Au4Mg3Ge (space group R-3m, no. 166) by DFT-r2SCAN → maximum ρλ over the transport axes 14.6 ×10⁻¹⁶ Ω m²
Ni2NdAs2 (space group I4/mmm, no. 139) by DFT-r2SCAN → Vzz at the Ni nucleus 1.38 ×10²¹ V/m², (Vxx − Vyy)/Vzz at the Ni site 0.00, modulus of the nickel nuclear quadrupole coupling e²Qq/h 5.40 MHz, Ni NQR frequency ν_NQR (highest line) 2.70 MHz, Vzz at the As nucleus 15.4 ×10²¹ V/m², (Vxx − Vyy)/Vzz at the As site 0.00